Simulation summary

[r2SCAN] potassium selenate tellurate (space group C2/c): B/G = 2.34, longitudinal acoustic velocity = 3.69 km s⁻¹, shear wave velocity = 1.93 km s⁻¹, vm = 2.16 km s⁻¹, TD = 278 K, glass limit of κ_lat = 0.79 W/(m·K)
[r²SCAN+rVV10] GaBi3Se6 (space group Cmc2_1): B/G = 3.02, longitudinal acoustic velocity = 3.23 km s⁻¹, shear wave velocity = 1.55 km s⁻¹, vm = 1.74 km s⁻¹, TD = 171 K, glass limit of κ_lat = 0.38 W/(m·K)
[r2SCAN] AlZnZr (space group P-6m2) (remark: metallic, and in good metals electrons carry most of the heat): B/G = 1.33, longitudinal acoustic velocity = 6.33 km s⁻¹, shear wave velocity = 3.88 km s⁻¹, vm = 4.28 km s⁻¹, TD = 492 K, glass limit of κ_lat = 1.2 W/(m·K)
[r²SCAN+rVV10] NbK7As4 (space group Pmn2_1): B/G = 2.90, longitudinal acoustic velocity = 3.13 km s⁻¹, shear wave velocity = 1.52 km s⁻¹, vm = 1.71 km s⁻¹, TD = 161 K, glass limit of κ_lat = 0.34 W/(m·K)
[r²SCAN+U] FeGa2GeO6 (space group C2/c): B/G = 2.43, longitudinal acoustic velocity = 7.11 km s⁻¹, shear wave velocity = 3.66 km s⁻¹, vm = 4.10 km s⁻¹, TD = 554 K, glass limit of κ_lat = 1.7 W/(m·K)
[r²SCAN+U] UGeO4 (space group I4_1/a): B/G = 2.59, longitudinal acoustic velocity = 5.82 km s⁻¹, shear wave velocity = 2.93 km s⁻¹, vm = 3.29 km s⁻¹, TD = 425 K, glass limit of κ_lat = 1.2 W/(m·K)
[r2SCAN] Al5Pd2Sr (space group Immm) (remark: metallic, and in good metals electrons carry most of the heat): B/G = 1.74, longitudinal acoustic velocity = 5.56 km s⁻¹, shear wave velocity = 3.17 km s⁻¹, vm = 3.52 km s⁻¹, TD = 394 K, glass limit of κ_lat = 0.93 W/(m·K)
[r2SCAN] AlZnAu4Mg2 (space group R-3m) (remark: metallic, and in good metals electrons carry most of the heat): B/G = 4.38, longitudinal acoustic velocity = 3.55 km s⁻¹, shear wave velocity = 1.48 km s⁻¹, vm = 1.68 km s⁻¹, TD = 196 K, glass limit of κ_lat = 0.56 W/(m·K)